Computed values

Crystal; Symmetry; Functional; Result
Co2Y; P6/mmm, No. 191; DFT (r2SCAN); "mean Bader basin volume (Y) 15.4 Å³; mean Bader basin volume (Co) 18.7 Å³"
RbKReBr6; P-31c; r2SCAN+rVV10; "electrons per atom (filled shells, Rb 4p) 6.0; band centre from the valence band top (filled shells, Rb 4p) -9.75 eV; electrons per atom (filled shells, K 3p) 6.0; band centre from the valence band top (filled shells, K 3p) -12.95 eV; electrons per atom (filled shells, Re 5d) 5.1; band centre from the valence band top (filled shells, Re 5d) -2.70 eV"